Calculated properties

strontium manganese nitride (Sr₂MnN₃) in #2 / r²SCAN / mean phonon frequency (Sr): 132 cm-1 / mean phonon frequency (Mn): 343 cm-1 / mean phonon frequency (N): 450 cm-1
gold indium chromium sulfide (AuInCr₄S₈) in #216 / r²SCAN / mean phonon frequency: 237 cm-1 / Debye temperature of the mean phonon frequency: 454 K / widest phonon gap: 6 cm-1 / zero point energy: 44.0 meV/atom / isochoric specific heat at 298 K: 0.398 J/(g K)
Rb₆OTe₂ in #164 / r2SCAN+rVV10 / mean phonon frequency (Rb): 73 cm-1 / mean phonon frequency (O): 249 cm-1 / mean phonon frequency (Te): 66 cm-1
Mg₂MnAsO₆ in #1 / r2SCAN+U / mean phonon frequency (Mg): 339 cm-1 / mean phonon frequency (Mn): 277 cm-1 / mean phonon frequency (As): 302 cm-1 / mean phonon frequency (O): 473 cm-1
cobalt iron oxide (Co₃FeO₈) in #9 / r2SCAN+U / mean phonon frequency (Co): 339 cm-1 / mean phonon frequency (Fe): 256 cm-1 / mean phonon frequency (O): 478 cm-1
Sr₂Cu₂CoO₂S₂ in #139 / r²SCAN / mean phonon frequency (Sr): 132 cm-1 / mean phonon frequency (Cu): 87 cm-1 / mean phonon frequency (Co): 212 cm-1 / mean phonon frequency (O): 359 cm-1 / mean phonon frequency (S): 216 cm-1
CuSeO₄ in #62 / r²SCAN / mean phonon frequency (Cu): 190 cm-1 / mean phonon frequency (Se): 333 cm-1 / mean phonon frequency (O): 449 cm-1
RbBS2 in R-3c / r2SCAN+rVV10 / mean phonon frequency (Rb): 73 cm-1 / mean phonon frequency (B): 641 cm-1 / mean phonon frequency (S): 245 cm-1